First-principles data

Calculations on PbSnGe₂ (Pmc2₁, No. 26) with PBEsol+D3(BJ) yield a cell volume V (8 atoms) of 234.4 Å³.